When a hexagonal Pd2Si(10-10)/α-ThSiO4(100) stack is calculated with r²SCAN+rVV10 (remark: this method failed a lab check: work of separation), the work of separation is 1.26 J/m^2.
We ran rVV10 on P3S3O2 (I4/mmm) (remark: doubtful: differences from other cells or methods may come from unequal k-meshes, smearings or other settings; without LO-TO splitting) and found that its highest optical phonon frequency at Γ is 534 cm-1.
We ran HSE06 + SOC on electrons in Cu2In2Se3S (C2) and found that its Seebeck coefficient at 900 K and a carrier concentration of 1e+18 cm⁻³ is -351 uV/K, its Seebeck coefficient at 900 K and a carrier concentration of 1e+19 cm⁻³ is -177 uV/K and its Seebeck coefficient at 900 K and a carrier concentration of 1e+20 cm⁻³ is -65 uV/K.
When Sn2Co4ScGe4 (I-42m) is calculated with r²SCAN, the 5p orbital population per Sn atom (occupied states) is 2.6, the Sn 5p-band center vs. EF (occupied states) is -4.32 eV, the 4s orbital population per Ge atom (occupied states) is 1.5, the Ge 4s-band center vs. EF (occupied states) is -9.22 eV, the 4p orbital population per Ge atom (occupied states) is 2.8 and the Ge 4p-band center vs. EF (occupied states) is -3.98 eV.